DFT results

Task: estimate the r²SCAN result for cubic ScTiNiIr (F-43m).
Answer: absorption of a small sphere in water (400 to 700 nm) 14 μm²/μm³ and absorption of a small sphere in water (700 to 1350 nm) 6.0 μm²/μm³

Q: What does r2SCAN+D3(BJ) give for trigonal GaSnO3 (P-31m)?
A: The formation energy is -1.8 eV per atom.

Q: What does r²SCAN give for the silver–zinc anti-site defect pair in cubic AgZnCr4Se8 (F-43m) (charge: 0)?
A: The energy to exchange two nearby atoms is -0.20 eV.

Q: What does r2SCAN+rVV10 give for a P21 HfZrO4 (10-2) [ferroelectric hafnia (210)]/Cm ScAl3N4 (010) [wurtzite (11-20)] junction?
A: The work of separation is 2.04 J/m², the shortest distance across is 1.80 Å and the interface dipole is 0.22 eV.

Q: What does r²SCAN give for orthorhombic Sc3RhIn2 (Cmmm)?
A: The reflectance (450 nm) is 47 %, the reflectance (550 nm) is 46 %, the reflectance (633 nm) is 48 % and the reflectance (650 nm) is 49 %.

Task: estimate the r2SCAN+rVV10 result for CuTaPS5 (P-1).
Answer: cohesive energy with spin-orbit coupling 4.50 eV/atom

Q: What does r2SCAN+D3(BJ) give for trigonal RuCuF6 (P-31c)?
A: The magnetic moment is 0.4 μB per atom.

Task: estimate the revPBE result for corundum-type V2O3.
Answer: isotropic shear modulus 93.6 GPa, isotropic Young's modulus 242 GPa, isotropic Poisson's ratio 0.293, elastic constant C11 287 GPa, elastic constant C12 124 GPa and elastic constant C13 154 GPa
When it is measured, the shear modulus is 81.2 GPa (α-Al2O3 type (trigonal), single crystal, 298 K, Hill average, ultrasonic pulse), the Poisson's ratio is 0.294 (α-Al2O3 type (trigonal), single crystal, 298 K, Hill average, ultrasonic pulse), the C11 is 256 GPa (high-temperature metallic phase, 273 K), the C12 is 71 GPa (trigonal, single crystal, 293 K, ultrasonic) and the C13 is 148 GPa (trigonal, single crystal, 293 K, ultrasonic).

Task: estimate the LDA result for the (0001) surface of trigonal Co2GaGe2 (P-3m1) (slab thickness = 18.9 Å).
Answer: work function 4.7 eV

Task: estimate the r2SCAN+rVV10 with HSE06 band edges result for Al on In's site in Cu2InAlTe4 (I-42m) (in the growth that favours it most).
Answer: formation energy with Fermi level in mid gap 0.07 eV

Q: What does r²SCAN give for tetragonal Ca2MgPt4Si3 (P-4m2)?
A: The interband ε2 (3 eV) is 8.4 and the interband ε2 (5 eV) is 6.2.

Q: What does r²SCAN give for hexagonal SnNbS2 (P63/mmc)?
A: The percent change of axes for 1 percent of volume (a) is 0.33 and the percent change of axes for 1 percent of volume (c) is 0.34.

Task: estimate the r2SCAN with HSE06 band edges result for a Ge atom occupying a Sb lattice site (Ge_{Sb}) in half-Heusler VRuSb (at the chemical potential limit most favorable to the defect).
Answer: formation energy with Fermi level at valence band top (charge 0) 1.28 eV and formation energy with Fermi level at valence band top (charge -1) 1.28 eV

Q: What does r2SCAN+U give for tetragonal SrBiMn2O6 (I4mm)?
A: The field gradient Vzz (Sr) is 1.99 ×10²¹ V/m², the field gradient's asymmetry (Sr) is 0.00, the quadrupole coupling size (Sr) is 14.7 MHz, the highest NQR line (Sr) is 2.45 MHz, the field gradient Vzz (Bi) is -27.9 ×10²¹ V/m² and the field gradient's asymmetry (Bi) is 0.00.

Task: estimate the r²SCAN result for tetragonal ScMoO4Cl (P4/nmm).
Answer: electron mass (in the ab plane) 0.79 m_e and electron mass (along c) 8.5 m_e

Task: estimate the GGA-PBEsol result for tetragonal Ru5NiAl6 (P4/mmm).
Answer: phonon-limited resistivity at 300 K 11 μΩ cm